Within DFT (r2SCAN), Ti<sub>2</sub>CuAl (P4/mmm) is found to have a V<sub>zz</sub>(Ti) of -1.14 ×10²¹ V/m², a titanium electric field gradient (EFG) asymmetry parameter of 0.76, a Ti NQCC (absolute value) of 6.79 MHz, a Ti NQR frequency ν<sub>NQR</sub> (highest line) of 1.36 MHz, a V<sub>zz</sub>(Cu) of -4.06 ×10²¹ V/m² and a copper electric field gradient (EFG) asymmetry parameter of 0.00. Within DFT (r2SCAN), Nb<sub>2</sub>Cr<sub>3</sub>Si (R-3m) is found to have a cell volume per atom of 13.7 Å3/atom. Within DFT (r2SCAN), Fe<sub>3</sub>PbGe<sub>2</sub> (Cmmm) is found to have a largest local moment of 2.52 Bohr magnetons, a magnetization of 0.00 T, a magnitude of the spin polarization at the Fermi level of 0.00 % and an E(lowest non-FM order) − E(FM) of -12 meV per magnetic atom. Within PET-OMat-S (machine-learned potential), LaHfGe (P4/nmm) is found to have a G<sub>VRH</sub> of 19.99 GPa, a Hill-averaged Young's modulus of 53.67 GPa, an elastic modulus C<sub>11</sub> of 94.69 GPa, an elastic modulus C<sub>12</sub> of 58.96 GPa, an elastic modulus C<sub>13</sub> of 37.41 GPa and an elastic modulus C<sub>33</sub> of 69.27 GPa.